{"formula": "hexagonal SrLiP", "sg": "P63/mmc", "xc": "DFT-r2SCAN", "mean onsite force constant of the lithium atoms [N/m]": 53, "mean onsite force constant of the strontium atoms [N/m]": 72, "mean onsite force constant of the phosphorus atoms [N/m]": 84}
{"formula": "monoclinic BeNa2GeO4", "sg": "P21/c", "xc": "DFT-r2SCAN", "mean onsite force constant of the sodium atoms [N/m]": 62, "mean onsite force constant of the beryllium atoms [N/m]": 254, "mean onsite force constant of the germanium atoms [N/m]": 615, "mean onsite force constant of the oxygen atoms [N/m]": 265}
{"formula": "ScRu2", "sg": "P63/mmc", "xc": "DFT-r2SCAN", "mean onsite force constant of the scandium atoms [N/m]": 102, "mean onsite force constant of the ruthenium atoms [N/m]": 159}
{"formula": "Na(CH4ON2)Cl·H2O", "sg": "C2", "xc": "r2SCAN+rVV10", "mean onsite force constant of the sodium atoms [N/m]": 55, "mean onsite force constant of the carbon atoms [N/m]": 956, "mean onsite force constant of the oxygen atoms [N/m]": 489, "mean onsite force constant of the nitrogen atoms [N/m]": 863, "mean onsite force constant of the hydrogen atoms [N/m]": 268, "mean onsite force constant of the chlorine atoms [N/m]": 43}